First-principles data

Formula & Space group & Theory & Result \\
\hline
orthorhombic NaBr·H$_2$O & #51 & r2SCAN+SOC & valence spin splitting 0.00 meV; valence spin splitting coefficient α 0.00 eV Å; conduction spin splitting 0.00 meV; conduction spin splitting coefficient α 0.00 eV Å \\
monoclinic C$_{15}$H$_{13}$N$_3$ & #4 & r2SCAN+SOC & valence spin splitting 0.00 meV; conduction spin splitting 0.00 meV \\
triclinic C$_{20}$H$_{24}$N$_2$O$_6$ & #2 & r2SCAN+SOC & valence spin splitting 0.00 meV; valence spin splitting coefficient α 0.00 eV Å; conduction spin splitting 0.00 meV; conduction spin splitting coefficient α 0.00 eV Å \\
monoclinic Rb$_2$PbSnCl$_6$ & #14 & r2SCAN+SOC & valence spin splitting 0.00 meV; valence spin splitting coefficient α 0.00 eV Å; conduction spin splitting 0.00 meV; conduction spin splitting coefficient α 0.00 eV Å \\
C3H6N2O2S & P21/c & r2SCAN+SOC & valence spin splitting 0.00 meV; valence spin splitting coefficient α 0.00 eV Å; conduction spin splitting 0.00 meV; conduction spin splitting coefficient α 0.00 eV Å \\
monoclinic SiH$_3$I & #14 & r2SCAN+SOC & valence spin splitting 0.00 meV; valence spin splitting coefficient α 0.00 eV Å; conduction spin splitting 0.00 meV; conduction spin splitting coefficient α 0.00 eV Å \\
(NH4)2Pd(C2O4)2·2H2O & P21/c & r2SCAN+SOC & valence spin splitting 0.00 meV; valence spin splitting coefficient α 0.00 eV Å; conduction spin splitting 0.00 meV; conduction spin splitting coefficient α 0.00 eV Å \\
tetragonal NaSn$_2$F$_5$ & #133 & r2SCAN+SOC & valence spin splitting 0.00 meV; valence spin splitting coefficient α 0.00 eV Å; conduction spin splitting 0.00 meV; conduction spin splitting coefficient α 0.00 eV Å \\
triclinic C$_4$H$_4$BrCu$_3$N$_6$ & #2 & r2SCAN+SOC & valence spin splitting 0.00 meV; valence spin splitting coefficient α 0.00 eV Å; conduction spin splitting 0.00 meV; conduction spin splitting coefficient α 0.00 eV Å \\
NaSr2AcF8 & Pmmm & r2SCAN+SOC & valence spin splitting 0.00 meV; valence spin splitting coefficient α 0.00 eV Å; conduction spin splitting 0.00 meV; conduction spin splitting coefficient α 0.00 eV Å \\
triclinic C$_9$H$_{11}$Cd$_2$NO$_{13}$ & #2 & r2SCAN+SOC & valence spin splitting 0.00 meV; valence spin splitting coefficient α 0.00 eV Å; conduction spin splitting 0.00 meV; conduction spin splitting coefficient α 0.00 eV Å \\
C10H7BrClNO & P-1 & r2SCAN+SOC & valence spin splitting 0.00 meV; valence spin splitting coefficient α 0.00 eV Å; conduction spin splitting 0.00 meV; conduction spin splitting coefficient α 0.00 eV Å \\
orthorhombic La$_4$O$_4$SeS$_2$ & #38 & r2SCAN+SOC & valence spin splitting 7 meV; valence spin splitting coefficient α 0.12 eV Å; conduction spin splitting 0.00 meV; conduction spin splitting coefficient α 0.13 eV Å \\
monoclinic SrBSe$_3$ & #14 & r2SCAN+SOC & valence spin splitting 0.00 meV; valence spin splitting coefficient α 0.00 eV Å; conduction spin splitting 0.00 meV; conduction spin splitting coefficient α 0.00 eV Å \\
monoclinic YAlSe$_3$ & #6 & r2SCAN+SOC & valence spin splitting 40 meV; conduction spin splitting 0.00 meV; conduction spin splitting coefficient α 0.06 eV Å \\
K5Br4F & I4/mmm & r2SCAN+SOC & valence spin splitting 0.00 meV; valence spin splitting coefficient α 0.00 eV Å; conduction spin splitting 0.00 meV; conduction spin splitting coefficient α 0.00 eV Å \\
orthorhombic Tl$_2$MgCl$_3$F & #71 & r2SCAN+SOC & valence spin splitting 0.00 meV; valence spin splitting coefficient α 0.00 eV Å; conduction spin splitting 0.00 meV; conduction spin splitting coefficient α 0.00 eV Å \\
Ba4As2S & I-42d & r2SCAN+SOC & valence spin splitting 0.00 meV; conduction spin splitting 0.00 meV \\
orthorhombic Ac$_2$ClF$_5$ & #71 & r2SCAN+SOC & valence spin splitting 0.00 meV; valence spin splitting coefficient α 0.00 eV Å; conduction spin splitting 0.00 meV; conduction spin splitting coefficient α 0.00 eV Å \\
tetragonal BaAg$_2$S$_2$ & #141 & r2SCAN+SOC & valence spin splitting 0.00 meV; valence spin splitting coefficient α 0.00 eV Å; conduction spin splitting 0.00 meV; conduction spin splitting coefficient α 0.00 eV Å \\
Na10SrSn12 & I-43m & r2SCAN+SOC & valence spin splitting 5 meV; valence spin splitting coefficient α 0.10 eV Å; conduction spin splitting 0.00 meV \\
tetragonal Cu$_2$CrSe$_4$ & #121 & r2SCAN+SOC & valence spin splitting 0.00 meV; conduction spin splitting 0.00 meV \\
NaCaLaCl6 & P-31c & r2SCAN+SOC & valence spin splitting 0.00 meV; valence spin splitting coefficient α 0.00 eV Å; conduction spin splitting 0.00 meV; conduction spin splitting coefficient α 0.00 eV Å \\
tetragonal Cs$_2$PdH$_2$ & #139 & r2SCAN+SOC & valence spin splitting 0.00 meV; valence spin splitting coefficient α 0.00 eV Å; conduction spin splitting 0.00 meV; conduction spin splitting coefficient α 0.00 eV Å \\
InPF6 & R-3m & r2SCAN+SOC & valence spin splitting 0.00 meV; valence spin splitting coefficient α 0.00 eV Å; conduction spin splitting 0.00 meV; conduction spin splitting coefficient α 0.00 eV Å \\
orthorhombic LiTi$_2$N$_3$ & #71 & r2SCAN+SOC & valence spin splitting 0.00 meV; valence spin splitting coefficient α 0.00 eV Å; conduction spin splitting 0.00 meV; conduction spin splitting coefficient α 0.00 eV Å \\
hexagonal Rb$_6$ZnS$_4$ & #186 & r2SCAN+SOC & valence spin splitting 12 meV; conduction spin splitting 0.00 meV \\
tetragonal Bi$_2$ZnTiO$_6$ & #99 & r2SCAN+SOC & valence spin splitting 2 meV; valence spin splitting coefficient α 0.09 eV Å; conduction spin splitting 13 meV; conduction spin splitting coefficient α 0.38 eV Å \\
monoclinic Rb$_2$NaInI$_4$ & #10 & r2SCAN+SOC & valence spin splitting 0.00 meV; valence spin splitting coefficient α 0.00 eV Å; conduction spin splitting 0.00 meV; conduction spin splitting coefficient α 0.00 eV Å \\
orthorhombic ordered Mg$_{0.5}$Zn$_{0.5}$O & #26 & r2SCAN+SOC & valence spin splitting 0.00 meV; valence spin splitting coefficient α 0.05 eV Å; conduction spin splitting 0.00 meV \\
orthorhombic SrAgScSe$_3$ & #62 & r2SCAN+SOC & valence spin splitting 0.00 meV; valence spin splitting coefficient α 0.00 eV Å; conduction spin splitting 0.00 meV; conduction spin splitting coefficient α 0.00 eV Å \\
triclinic C$_7$H$_7$ClO$_4$ & #2 & r2SCAN+SOC & valence spin splitting 0.00 meV; valence spin splitting coefficient α 0.00 eV Å; conduction spin splitting 0.00 meV; conduction spin splitting coefficient α 0.00 eV Å \\